Computed values

Task: estimate the r²SCAN+rVV10 result for K2MgP2 in #113.
Answer: ΔEf -0.51 eV/atom

Q: What does vdW-DF-cx give for Cl2Ga2Hg3Te5 in #38?
A: The V/N is 31.7 A^3/atom.

Q: What does PBEsol with the coupling to phonons give for In2LiNb2Ti in #99?
A: The electronic heat capacity coefficient γel is 16.43 mJ/(mol K²).

Task: estimate the r²SCAN result for Ga2GeN4Zn in #121.
Answer: net spin moment 0.00 Bohr magnetons per atom